Simulation summary

CoPt$_{2}$ (P$\bar{3}$m1); r2SCAN; largest atomic moment: 2.19 μB; magnetisation: 0.00 T; size of the spin polarisation at Fermi level: 0.00 %; lead of parallel spins over the best other order: -21 meV per magnetic atom
Ba$_{8}$IrO$_{2}$ (C2/m); r²SCAN+rVV10; log moment slope with log volume: -0.91; hydrostatic bulk modulus: 9.7 GPa
EuThGe2O7 (C2), 151Eu Mössbauer spectrum; r2SCAN; isomer shift against EuF3 (Eu): -13.1 mm/s; quadrupole coupling (Eu): 24.52 mm/s; field gradient Vzz (Eu): 19.5 ×10²¹ V/m²; field gradient's asymmetry (Eu): 0.65
chalcopyrite CdGeP2 (I-42d), In on Cd's site, in the growth that favours it most; r²SCAN with HSE06 band edges; formation energy with Fermi level in mid gap: 0.19 eV
ScTaO$_{4}$ (C2/c), conduction electrons; HSE06+SOC; highest power factor over relaxation time (with a coefficient of at least 100 microvolt per K, 300 K): 13 ×10¹⁰ W/(m K² s)
Hf$_{3}$Rh$_{4}$Ge$_{2}$Si$_{2}$ (Immm); r2SCAN; shear modulus: 92.1 GPa; Young's modulus: 239 GPa; Poisson ratio: 0.30; density: 11 g/cm³; hydrostatic bulk modulus: 197 GPa; universal anisotropy index: 0.19
Tl6W2TeO18 (P21); r²SCAN+rVV10; net moment: 0.00 μB per atom
Al$_{3}$P$_{2}$N (I$\bar{4}$m2); PBEsol; lowest optical phonon at the zone centre (negative if imaginary): 119.6 cm⁻¹